Computed values

crystal & symmetry & system & theory & result \\
\hline
interface of In0.875Al0.125As0.625P0.375 with InP on InP(001) & - & - & HSE06 + SOC & conduction band discontinuity ΔEc (positive if higher in the second layer) 0.125 eV; valence band discontinuity ΔEv (positive if higher in the first layer) 0.297 eV; computed energy gap of the first layer 0.963 eV; computed energy gap of the second layer 1.38 eV \\
Au1 Ge1 Zn1 & No. 216 & - & DFT (r2SCAN) & real permittivity ε′ at 633 nm -0.78; imaginary permittivity ε″ at 633 nm 14 \\
BiAsO4 & I41/a & (001) surface & DFT (r2SCAN) & surface energy per unit area 0.61 J/m^2 \\
Li3 Se6 Sr2 U1 & No. 12 & - & r²SCAN+rVV10 & electron effective mass m* 8.10 m_e \\